Calculated properties

formula	symmetry	theory	E(lowest non-altermagnetic order) − E(lowest altermagnetic order) [meV per magnetic atom]
iron trifluoride	P4_2/mnm	r2SCAN+U	-4.2